Simulation summary

rev-vdW-DF2 run on SnGe7Se8 (Cm) finished: conventional cell volume = 770.0 Å³, number of formula units Z = 2, volume per atom = 24.06 Å³
GGA-PBEsol run on BaAl2ZrO6 (P-3m1) finished: conventional cell volume = 126.7 Å³, number of formula units Z = 1
GGA-PBEsol run on Ir2PtCoSi4 (Pm) finished: conventional cell volume = 109.6 Å³, number of formula units Z = 1
GGA-PBEsol run on TaNb3C4 (Pmmm) finished: conventional cell volume = 87.87 Å³, number of formula units Z = 1